Calculated properties

According to DFT (PBEsol), Mn₃Ni₂AgP₃ (Amm2) has a conventional cell volume (18 atoms) of 215.7 Å³.
According to r2SCAN meta-GGA, ordered ZnAl₀.₅Ga₁.₅O₄ (R3̄m) has a conventional cell volume (hexagonal axes, 42 atoms) of 423.8 Å³ and a volume per atom of 10.09 Å³.
At the rev-vdW-DF2 level, 2H-WTe₂ shows a conventional cell volume (Z = 2) of 152.8 Å³.
According to r2SCAN+rVV10, orthorhombic SiS₂ has a conventional cell volume of 292.0 Å³, a number of formula units Z of 4 and a volume per atom of 24.33 Å³.
At the r2SCAN meta-GGA level, Co₁₇Al₁₅ (P4/mmm) shows a conventional cell volume (Z = 1) of 362.6 Å³.
According to r2SCAN meta-GGA, VWPt₂ (P4/mmm) has a conventional cell volume of 58.80 Å³, a number of formula units Z of 1 and a volume per atom of 14.70 Å³.
At the DFT (PBE) level, cubic YSn₃ shows a conventional cell volume of 105.0 Å³ and a number of atoms in the cell of 4.
According to SCAN, CoPt₇Si₂ (I4/mmm) (remark: doubtful: the cell isn't fully relaxed) has a conventional cell volume (Z = 2) of 293.0 Å³.
At the PET-MAD-S 1.6 (machine-learned potential) level, SrLaNS (R3m) shows a conventional cell volume (hexagonal axes, Z = 3) of 268.1 Å³.
According to HSE06 hybrid DFT, ZnCdAl₄O₈ (C2/m) has a conventional cell volume of 279.9 Å³ and a number of formula units Z of 2.
According to r2SCAN+rVV10, RaTe (Pm3̄m) has a conventional cell volume of 80.08 Å³ and a number of atoms in the cell of 2.
According to MACE-MPA-0 (machine-learned potential), β-BeO has a conventional cell volume (Z = 4) of 57.82 Å³.